Simulation summary

Li3N(10-10) contacted by Cu(110) by r²SCAN+rVV10 with HSE06 band edges (remark: this method failed a lab check: a barrier's change between two metals on one substrate) -> n-type Schottky barrier 0.123 eV, p-type Schottky barrier 1.88 eV
Ba2Se3S (space group P1), electrons by r²SCAN+SOC (remark: The undoped crystal's own electrons and holes change the coefficient by 10 μV/K or more up to 10¹⁸ per cm³ at 900 K, and the second set's often at heavier doping and lower temperature too. Those values hang on the gap, and on giving electrons and holes the same relaxation time. r2SCAN usually makes a gap too narrow. HSE06 gives these bands a gap of 1.67 eV) -> S (900 K, doping 1e+18 cm⁻³) -653 uV/K, S (900 K, doping 1e+19 cm⁻³) -497 uV/K, S (900 K, doping 1e+20 cm⁻³) -299 uV/K, S (900 K, doping 1e+21 cm⁻³) -107 uV/K
Fe3PtN (space group No. 221) by r2SCAN -> size of the spin moment per iron atom with spin-orbit interaction included 2.66 μB, size of the spin moment per platinum atom with spin-orbit interaction included 0.44 μB, net spin moment with SOC 8.78 μB per formula unit
Ag3Zn4Ga2 (space group P3m1) by r2SCAN -> lightness (L*) 91, a* 0.00, yellowness (b*) 0.00, C*ab 1